Compound & Symmetry & Case & Theory & Remark & Result \\
\hline
Si-Mg-O glass (cation ratio Si:Mg = 65:35) & - & - & r²SCAN+rVV10 & a learned potential made the glass & harmonic c$_{V}$ at 100 K 0.274 J/g·K; harmonic c$_{V}$ at 150 K 0.441 J/g·K; harmonic c$_{V}$ at 200 K 0.579 J/g·K; harmonic c$_{V}$ at 250 K 0.691 J/g·K; harmonic c$_{V}$ at 300 K 0.783 J/g·K; harmonic c$_{V}$ at 400 K 0.917 J/g·K \\
Ta$_{4}$Mn$_{3}$Fe(011) surface & No. 47 & terminated by TaMn over TaMn and TaFe & r2SCAN meta-GGA & - & vacuum work function 3.87 eV \\
Ca$_{3}$W$_{2}$As$_{6}$ & No. 139 & - & PET-OMat-S (machine-learned potential) & - & softest optical mode frequency at q = 0 (negative if unstable) -77.20 cm^-1 \\
Na4ZnCr3O8 & R-3m & - & r²SCAN+U & - & real permittivity ε′ at 633 nm 3.3; Im(ε) at 633 nm 0.40 \\
alpha-CsCl & - & - & r²SCAN+rVV10 & - & one-dimensional r.m.s. amplitude of vibration of cesium atoms at 0 K 0.049 Å; one-dimensional r.m.s. amplitude of vibration of chlorine atoms at 0 K 0.066 Å \\
La$_{5}$CoSn & No. 123 & neutral Co antisite on the Sn site (Co$_\text{Sn}$), cell size N$_{atoms}$ = 28 & r2SCAN meta-GGA & - & average outward breathing displacement of the defect's nearest neighbours -0.127 Å; maximum host-atom displacement Δr$_{max}$ 0.337 Å \\
Ti$_{2}$V$_{2}$C$_{3}$ & No. 15 & - & phonons alone in r²SCAN, at 300 K & - & electron MFP at 300 K from r²SCAN 5.5 nm \\
Co$_{3}$Ni$_{8}$ & No. 12 & - & DFT (PBEsol) & - & DOS near E$_{F}$ (about ±0.4 eV) 1.267 states/eV per atom; spin polarization near E$_{F}$ -67.70 %; Voigt–Reuss–Hill shear modulus 117.2 GPa; aggregate Young's modulus Y (VRH) 301.3 GPa; maximum site-projected spin moment 1.727 μB; Poisson's ratio (Voigt–Reuss–Hill average) 0.285 \\
YCoIr & No. 74 & - & r2SCAN meta-GGA & - & volume dependence of the magnetic moment, ∂ln m/∂ln V 1.22; bulk modulus of elasticity 156 GPa \\
Rb(NH$_{3}$)$_{2}$F & No. 15 & - & r2SCAN meta-GGA & - & formation energy -0.83 eV atom⁻¹ \\
TiFe$_{6}$Ge & No. 123 & - & r2SCAN meta-GGA & - & optical reflectivity R at 450 nm 53 %; optical reflectivity R at 550 nm 50 %; optical reflectivity R at 633 nm 53 %; optical reflectivity R at 650 nm 55 % \\
BaSiO$_{3}$ & No. 19 & Al-for-Si substitution (Al$_\text{Si}$) & r²SCAN with HSE06 band edges & - & charge-state transition level (0/+) under the CBM 5.57 eV; charge-state transition level (−/0) referenced to the VBM 1.44 eV; charge-state transition level (−/0) under the CBM 4.94 eV \\
Rb$_{2}$Ga$_{2}$O(BO$_{3}$)$_{2}$ & No. 14 & - & r2SCAN meta-GGA & - & closest B–O contact distance 1.37 Å; closest Ga–O contact distance 1.81 Å; closest Rb–O contact distance 2.73 Å \\
hexagonal Ti(0001)/monoclinic Te$_{2}$O$_{5}$(001) & - & - & r²SCAN+rVV10 & - & shortest interfacial contact distance 1.77 Å; potential step due to the interface dipole -0.536 eV \\
Zn2SeTe & P-4m2 & - & r2SCAN meta-GGA & - & average volume per atom 25.6 Å3/atom \\
CeNi$_{2}$Sb$_{2}$ & No. 129 & - & r2SCAN meta-GGA & - & average Bader volume per Ce atom 21.4 Å3; average Bader volume per Ni atom 15.1 Å3; average Bader volume per Sb atom 23.9 Å3 \\
L12 ZrIr$_{3}$ & - & - & r2SCAN meta-GGA & - & bulk modulus 290 GPa \\
layered perovskite La$_{2}$Ti$_{2}$O$_{7}$ & No. 4 & Ti self-interstitial (Ti$_\text{i}$) & DD-RSH-CAM & - & charge-state transition level (3+/4+) referenced to the VBM 3.92 eV; charge-state transition level (3+/4+) under the CBM 1.82 eV; charge-state transition level (2+/3+) referenced to the VBM 5.16 eV; charge-state transition level (2+/3+) under the CBM 0.57 eV \\
BaPdPtBi$_{2}$ & No. 11 & - & r²SCAN+rVV10 & - & closest Pd–Bi contact distance 2.75 Å; closest Pt–Bi contact distance 2.76 Å; closest Ba–Pd contact distance 3.32 Å \\
MgCl$_{2}$·H$_{2}$O & No. 62 & - & r²SCAN+rVV10 & - & E$_{hull}$ 0.0 meV/atom; E$_{coh}$ 3.69 eV atom⁻¹; mass density 2.10 g/cm3 \\
La$_{3}$AgSiS$_{7}$ & No. 173 & - & r2SCAN meta-GGA & - & electron occupation of the 3p subshell per sulfur atom 4.7; occupied S 3p band centre relative to the VBM -2.11 eV \\
Pb$_{7}$SnS$_{8}$ & No. 123 & - & PET-OMat-S (machine-learned potential) & - & softest optical mode frequency at q = 0 (negative if unstable) -98.53 cm^-1 \\
BaLaCuS$_{3}$ & No. 62 & - & r2SCAN meta-GGA & - & E$_{hull}$ 0.0 meV/atom; E$_{coh}$ 5.12 eV atom⁻¹; mass density 5.07 g/cm3 \\
Bi$_{2}$TiO$_{5}$ & No. 36 & - & PET-MAD corrected by r²SCAN & - & abs(mean α$_{L}$) over 300–1200 K 11.61 10⁻⁶/K \\